First-principles data

r2SCAN meta-GGA predicts that Ti4LaBa2TlO12 [Amm2] has a net moment of 0.00 μB/formula unit. r2SCAN+U+rVV10 gives MnZrW2I12 [P2/m] (remark: the magnetic order is undecided) a net magnetic moment of 5.00 μB per formula unit. r2SCAN meta-GGA gives Lu2O6S [C2/c] a total magnetic moment per formula unit of 0.00 μB. DFT-LDA gives NiPtCoFe [Pmmm] a magnetic moment of 5.27 μB per formula unit. RPBE gives spinel Co2FeO4 (remark: other calculations of this phase find no net moment) a total magnetic moment of 4.00 μB per formula unit. r2SCAN meta-GGA gives ZrInS2 [R-3m] a magnetic moment of 0.00 μB per formula unit. r2SCAN meta-GGA gives NiV2H6 [Cm] a total spin moment of 0.00 μB/formula unit. r2SCAN meta-GGA predicts that PbPdK2 [Fm-3m] (remark: the magnetic order is undecided) has a magnetic moment per formula unit of 0.00 μB. r2SCAN meta-GGA gives ZnAuMn [P-62m] a net moment of 4.06 μB per formula unit. DFT (PBEsol) predicts that AlRe3 [Pm-3n] has a total spin moment per formula unit of 0.00 μB. HSE06 hybrid DFT predicts that Co3Ru2 [C2/m] (remark: another spin order may be lower) has a net moment of 8.43 μB/formula unit. r2SCAN meta-GGA predicts that HgTi6B8C [R3m] has a magnetic moment of 0.00 μB per formula unit. PBE+U+D3(BJ) predicts that SnCuF6 [R-3] (remark: another spin order may be lower) has a net magnetic moment of 1.00 μB per formula unit. r2SCAN+U predicts that GaNiO3 [P-1] has a magnetic moment per formula unit of 0.00 μB. r2SCAN meta-GGA gives In2Ba3As4 [C2/c] a total magnetic moment of 0.00 μB/formula unit. r2SCAN+U gives FeBaTeO6 [C2] (remark: the magnetic order is undecided) a net moment per formula unit of 4.00 μB. r2SCAN meta-GGA predicts that GaIrSr [P4/nmm] has a total magnetic moment of 0.00 μB per formula unit. r2SCAN meta-GGA gives Ce2Ni7P4 [Pmn21] a total spin moment of 0.00 μB/formula unit. r2SCAN+U gives CsCoVF6 [P-1] a total spin moment per formula unit of 0.00 μB. r2SCAN+rVV10 predicts that Cu3ZrTeI5 [Cm] has a total magnetic moment of 0.00 μB per formula unit. DFT (PBEsol) gives Zr2GeIrTe2 [P-4m2] a magnetic moment of 0.00 μB per formula unit. LDA+U+SOC predicts that MnAgCuSiS4 [I-4] (remark: another spin order may be lower) has a total spin moment of 5.00 μB per formula unit. r2SCAN meta-GGA predicts that Ti2WPt [Fm-3m] has a magnetic moment per formula unit of 0.00 μB. optB86b-vdW gives Ga2GeSi2Te3 [R3m] a net magnetic moment of 0.00 μB/formula unit.